Calculated properties

Calculations on tantalum molybdenum cobalt boride (Ta₂MoCo₂₀B₆) (Fm3̄m) with r²SCAN yield a formation enthalpy of -0.19 eV/atom.
With r²SCAN+rVV10, we obtain for SrAlI (R3m) a formation enthalpy of -1.06 eV/atom.
Calculations on lanthanum cobalt aluminum oxide (LaCo₂AlO₅) (P1) with r²SCAN+U yield a formation enthalpy of -2.55 eV/atom.
With r²SCAN+U, we obtain for O₆Si₂W (C2/c) a formation enthalpy of -2.66 eV/atom.
Calculations on the La-Rh-In compound La₅RhIn₂ (I4/mcm) with r²SCAN+rVV10 yield a formation enthalpy of -0.54 eV/atom.
With r²SCAN+SOC, we obtain for cesium lead antimonide (Cs₂PbSb₂) (Ibam) (remark: doubtful: it includes the strain energy of another functional's geometry) a formation enthalpy of -0.44 eV/atom.
Calculations on the Cu-Au-Zn compound Cu₂Au₆Zn (P4₂/mnm) with r²SCAN yield a formation enthalpy of -0.09 eV/atom.
Calculations on the Ta-Rh-Pt compound TaRh₂Pt₆ (P4₂/mnm) with r²SCAN yield a formation enthalpy of -0.43 eV/atom.